Calculated properties

compound  space group  functional  result
monoclinic Ga<sub>2</sub>AlN<sub>2</sub>Sb  #8  HSE06  cell volume V 183.0 Å³; number of formula units Z 2; volume per atom 15.25 Å³
Sn3GeO5  P21  HSEsol  conventional cell volume 286.6 Å³; number of formula units Z 2; volume per atom 15.92 Å³
cubic Mo<sub>6</sub>CuAl  #200  LDA  unit-cell volume (8 atoms) 114.6 Å³
tetragonal HfIr<sub>5</sub>Ga<sub>2</sub>  #139  PBEsol  cell volume V 230.9 Å³; number of atoms in the cell 16
Ga3AlPBi2As  Pmm2  PBEsol  volume of the unit cell 209.5 Å³; number of formula units Z 1; volume per atom 26.19 Å³
rhombohedral LiPt<sub>6</sub>B  #148  r²SCAN  unit cell volume (hexagonal axes) 341.5 Å³; number of formula units Z 3
trigonal Hf<sub>3</sub>S<sub>4</sub>Te<sub>2</sub>  #164  r²SCAN+rVV10  cell volume 225.3 Å³; number of formula units Z 1
orthorhombic KNaCdTe<sub>2</sub>  #36  r²SCAN+rVV10  unit cell volume 651.6 Å³; number of atoms in the cell 20
tetragonal BaLa<sub>4</sub>Ir<sub>2</sub>Sn  #140  PBE  volume of the unit cell (Z = 4) 966.7 Å³; volume per atom 30.21 Å³
CuAgGa2Se4  Aem2  PET-OMAD-S (machine-learned potential)  unit-cell volume 737.1 Å³; number of formula units Z 4
trigonal ZnAl<sub>2</sub>GeO<sub>6</sub>  #164  r²SCAN+D3(BJ)  cell volume V (10 atoms) 104.5 Å³
orthorhombic Cd8SSeTe6  Pmm2, No. 25  PBE  cell volume V 538.4 Å³; number of formula units Z 1
cubic Pd<sub>3</sub>Ga<sub>7</sub>  #229  r²SCAN  volume of the unit cell 676.8 Å³; number of atoms in the cell 40
tetragonal ScTiAuGa  #99  vdW-DF  unit-cell volume (Z = 1) 74.47 Å³
orthorhombic Na<sub>2</sub>CaI<sub>4</sub>  #65  r²SCAN+rVV10  unit cell volume (14 atoms) 513.9 Å³; volume per atom 36.71 Å³
tetragonal Na<sub>3</sub>Li(SO<sub>4</sub>)<sub>2</sub>  #81  HSE06  unit-cell volume 209.7 Å³; number of atoms in the cell 14